| formula | space group | theory | result |
|---|---|---|---|
| intermetallic Ag3In2Sn2 | C2/m | r²SCAN | minimum Ag–In interatomic distance 2.86 angstrom; minimum Ag–Sn interatomic distance 2.92 angstrom |
| Sc4HfAl5 | P4/mmm | r²SCAN | minimum Hf–Al interatomic distance 2.96 angstrom; minimum Sc–Al interatomic distance 2.99 angstrom |
| Ag1 Ba1 O6 Se2 | C2/c | r²SCAN | minimum Se–O interatomic distance 1.67 angstrom; minimum Ag–O interatomic distance 2.13 angstrom; minimum Ba–O interatomic distance 2.74 angstrom |
| gallium hafnium chloride Ga2HfCl6 | P-31m | r2SCAN+rVV10 | minimum Hf–Cl interatomic distance 2.46 angstrom; minimum Ga–Cl interatomic distance 2.95 angstrom |
| Ge2 Mn3 Nb3 Si1 | P-62m | r²SCAN | minimum Mn–Si interatomic distance 2.41 angstrom; minimum Mn–Ge interatomic distance 2.55 angstrom; minimum Nb–Si interatomic distance 2.69 angstrom |
| scandium cobalt phosphide ScCo3P2 | C2/m | r²SCAN | minimum Co–P interatomic distance 2.11 angstrom; minimum Sc–P interatomic distance 2.71 angstrom |
| Y2Si3O3N4 melilite | - | r²SCAN | minimum Si–O interatomic distance 1.64 angstrom; minimum Si–N interatomic distance 1.69 angstrom; minimum Y–N interatomic distance 2.39 angstrom |
| I1 Se1 Y1 | Pmmn | r2SCAN+rVV10 | minimum Y–Se interatomic distance 2.83 angstrom; minimum Y–I interatomic distance 3.03 angstrom |
| AuPSe | Pca21 | r2SCAN+rVV10 | minimum P–Se interatomic distance 2.29 angstrom; minimum Au–P interatomic distance 2.37 angstrom |
| thallium nickel vanadium fluoride Tl2NiVF6 | Fm-3m | r2SCAN+U | minimum Ni–F interatomic distance 2.03 angstrom; minimum V–F interatomic distance 2.11 angstrom; minimum Tl–F interatomic distance 2.93 angstrom |
| RbLiZnSe2 | I-4m2 | r²SCAN | minimum Li–Se interatomic distance 2.52 angstrom; minimum Zn–Se interatomic distance 2.52 angstrom; minimum Rb–Se interatomic distance 3.62 angstrom |
| intermetallic MgRhGa4 | Pmma | r²SCAN | minimum Rh–Ga interatomic distance 2.39 angstrom; nearest-neighbour spacing d(Ga–Ga) 2.58 angstrom; minimum Mg–Rh interatomic distance 2.63 angstrom |
| CsLaMnTe3 | Cmcm | r2SCAN+rVV10 | minimum Mn–Te interatomic distance 2.71 angstrom; minimum La–Te interatomic distance 3.20 angstrom; minimum Cs–Te interatomic distance 3.82 angstrom |
| intermetallic LaSc4Zn5 | P4/mmm | r²SCAN | minimum Sc–Zn interatomic distance 2.85 angstrom; minimum La–Zn interatomic distance 3.26 angstrom |
| calcium rhodium tin germanide Ca2RhSnGe | C2/m | r²SCAN | minimum Rh–Ge interatomic distance 2.49 angstrom; minimum Rh–Sn interatomic distance 2.63 angstrom; minimum Ca–Rh interatomic distance 3.10 angstrom; minimum Ca–Ge interatomic distance 3.11 angstrom |
| BaAl2GeO6 | C2/c | r²SCAN | minimum Ge–O interatomic distance 1.73 angstrom; minimum Al–O interatomic distance 1.76 angstrom; minimum Ba–O interatomic distance 2.74 angstrom |
| Ca2NiAg | Amm2 | r²SCAN | minimum Ni–Ag interatomic distance 2.57 angstrom; minimum Ca–Ag interatomic distance 3.04 angstrom; minimum Ca–Ni interatomic distance 3.07 angstrom |
| intermetallic ZrTi2Bi | Cmcm | r²SCAN | nearest-neighbour spacing d(Ti–Ti) 2.83 angstrom; minimum Ti–Bi interatomic distance 2.95 angstrom; minimum Zr–Bi interatomic distance 2.99 angstrom |
| PrP5 (praseodymium pentaphosphide) | P2_1/m | r²SCAN | nearest-neighbour spacing d(P–P) 2.16 angstrom; minimum Pr–P interatomic distance 3.05 angstrom |
| ordered Ba0.5Ca0.5Au2Bi | R-3m | r2SCAN+rVV10 | minimum Ca–Au interatomic distance 2.92 angstrom; minimum Au–Bi interatomic distance 3.01 angstrom; minimum Ba–Au interatomic distance 3.33 angstrom |
| strontium scandium tin oxide Sr3ScSn2O9 | P-3m1 | r²SCAN | minimum Sn–O interatomic distance 2.02 angstrom; minimum Sc–O interatomic distance 2.06 angstrom; minimum Sr–O interatomic distance 2.85 angstrom |
| yttrium zirconium oxide Y4Zr3O12 | P1 | r²SCAN | minimum Zr–O interatomic distance 2.06 angstrom; minimum Y–O interatomic distance 2.20 angstrom |
| lanthanum copper silicide LaCuSi2 | Cmcm | r²SCAN | minimum Cu–Si interatomic distance 2.39 angstrom; minimum La–Si interatomic distance 3.18 angstrom |
| Ti3V3Ir2 | R32 | r²SCAN | minimum Ti–V interatomic distance 2.44 angstrom; minimum V–Ir interatomic distance 2.70 angstrom |
| Br2 Na5 S4 Sb1 | Amm2 | r2SCAN+rVV10 | minimum Sb–S interatomic distance 2.34 angstrom; minimum Na–S interatomic distance 2.71 angstrom; minimum Na–Br interatomic distance 2.76 angstrom |
| silver scandium plutonium oxide AgSc2PuO8 | C2/m | r²SCAN | minimum Pu–O interatomic distance 1.84 angstrom; minimum Ag–O interatomic distance 1.99 angstrom; minimum Sc–O interatomic distance 2.04 angstrom |
| KEuGeSe4 | P21/m | r2SCAN+rVV10 | minimum Ge–Se interatomic distance 2.31 angstrom; minimum Eu–Se interatomic distance 3.02 angstrom; minimum K–Se interatomic distance 3.32 angstrom |
| calcium manganese telluride Ca2MnTe3 | Cmcm | r2SCAN+rVV10 | minimum Mn–Te interatomic distance 2.69 angstrom; minimum Ca–Te interatomic distance 3.14 angstrom |
| sodium thallium fluoride Na5TlF6 | C2/m | r²SCAN | minimum Na–F interatomic distance 2.20 angstrom; minimum Tl–F interatomic distance 2.60 angstrom |
| calcium nickel carbide Ca4Ni3C5 | C2/m | r²SCAN | nearest-neighbour spacing d(C–C) 1.29 angstrom; minimum Ni–C interatomic distance 1.79 angstrom; minimum Ca–C interatomic distance 2.55 angstrom |
| protactinium tantalum manganese hydride PaTaMn2H6 | R-3m | r²SCAN | minimum Mn–H interatomic distance 1.62 angstrom; minimum Ta–H interatomic distance 2.01 angstrom; minimum Pa–H interatomic distance 2.37 angstrom |
| RaCoF6 | C2/m | r2SCAN+U | minimum Co–F interatomic distance 1.78 angstrom; minimum Ra–F interatomic distance 2.85 angstrom |